First-principles data

Crystal, Symmetry, Method, Result, experimental value
Cs2 Li1 Np3 S8, P1, r²SCAN+rVV10 shifted to the HSE06 gap, long-wavelength refractive index 2.34; ε_inf 5.49; 589 nm refractive index 2.33; birefringence Δn at long wavelengths 0.413; Δn at 589 nm 0.748; direct-transition absorption onset at α = 1 × 10⁴ cm⁻¹ 1.52 eV, -
Al1 Cr1 Li2 O4, P2/m, r²SCAN+U shifted to the HSE06 gap, long-wavelength refractive index 1.85; ε_inf 3.41; 589 nm refractive index 1.87; birefringence Δn at long wavelengths 0.097; Δn at 589 nm 0.105; Abbe value 49, -
CaO2, Pna21, r²SCAN shifted to the HSE06 gap, long-wavelength refractive index 1.75; ε_inf 3.05; 589 nm refractive index 1.77; birefringence Δn at long wavelengths 0.086; Δn at 589 nm 0.091; Abbe value 51, "CaO2 (tetragonal, I4/mmm): refractive index 1.895 (at 589 nm)"
Cs1 Np1 O5 Sr2, Immm, r²SCAN shifted to the HSE06 gap, long-wavelength refractive index 1.86; ε_inf 3.47; 589 nm refractive index 1.89; birefringence Δn at long wavelengths 0.085; Δn at 589 nm 0.090; Abbe value 39, -
CH3NdO7S, P41, r²SCAN+rVV10 shifted to the HSE06 gap, long-wavelength refractive index 1.66; ε_inf 2.75; 589 nm refractive index 1.67; birefringence Δn at long wavelengths 0.021; Δn at 589 nm 0.023; Abbe value 67, -
Cs2Hg2I4Br2·H2O, Pc, r²SCAN+rVV10 shifted to the HSE06 gap, long-wavelength refractive index 2.01; ε_inf 4.03; 589 nm refractive index 2.11; birefringence Δn at long wavelengths 0.262; Δn at 589 nm 0.335; Abbe value 11, -
Fe1 Li1 Nd2 O6, R-3, r²SCAN+U shifted to the HSE06 gap, long-wavelength refractive index 2.49; ε_inf 6.21; 589 nm refractive index 2.73; birefringence Δn at long wavelengths 0.027; Δn at 589 nm 0.019; Abbe value 6.3, -
CeNbO4Cl, C2/m, r²SCAN shifted to the HSE06 gap, long-wavelength refractive index 2.12; ε_inf 4.51; 589 nm refractive index 2.27; birefringence Δn at long wavelengths 0.152; Δn at 589 nm 0.215; Abbe value 7.6, -
C2 Co1 Lu1 O6, R-3, r²SCAN+U shifted to the HSE06 gap, long-wavelength refractive index 1.87; ε_inf 3.52; 589 nm refractive index 1.94; birefringence Δn at long wavelengths 0.212; Δn at 589 nm 0.239; direct-transition absorption onset at α = 1 × 10⁴ cm⁻¹ 2.64 eV, -
Al1 Br6 Mn1, C2/m, r²SCAN+U+rVV10 shifted to the HSE06 gap, long-wavelength refractive index 2.27; ε_inf 5.14; 589 nm refractive index 1.92; birefringence Δn at long wavelengths 0.526; Δn at 589 nm 0.604; direct-transition absorption onset at α = 1 × 10⁴ cm⁻¹ 1.11 eV, -
K2 P2 Th1, P-3m1, r²SCAN+rVV10 shifted to the HSE06 gap, long-wavelength refractive index 2.81; ε_inf 7.91; 589 nm refractive index 3.94; birefringence Δn at long wavelengths 0.253; Δn at 589 nm 0.852; direct-transition absorption onset at α = 1 × 10⁴ cm⁻¹ 1.93 eV, -
Ca3NBr3, P21/m, r²SCAN+rVV10 shifted to the HSE06 gap, long-wavelength refractive index 1.97; ε_inf 3.86; 589 nm refractive index 2.03; birefringence Δn at long wavelengths 0.008; Δn at 589 nm 0.005; Abbe value 21, -
KGa(PO4)F, Pna21, r²SCAN shifted to the HSE06 gap, long-wavelength refractive index 1.57; ε_inf 2.46; 589 nm refractive index 1.58; birefringence Δn at long wavelengths 0.008; Δn at 589 nm 0.008; Abbe value 82, -
Eu1 La1 O7 Zr2, Imma, r²SCAN shifted to the HSE06 gap, long-wavelength refractive index 1.99; ε_inf 3.96; 589 nm refractive index 2.03; birefringence Δn at long wavelengths 0.005; Δn at 589 nm 0.006; Abbe value 27, -
C8H7N5O2, P-1, r²SCAN+rVV10 shifted to the HSE06 gap, long-wavelength refractive index 1.84; ε_inf 3.40; 589 nm refractive index 1.94; birefringence Δn at long wavelengths 0.611; Δn at 589 nm 0.763; Abbe value 10, -
Al1 Bi1 O3, Pmc21, r²SCAN shifted to the HSE06 gap, long-wavelength refractive index 2.22; ε_inf 4.93; 589 nm refractive index 2.29; birefringence Δn at long wavelengths 0.128; Δn at 589 nm 0.145; Abbe value 25, -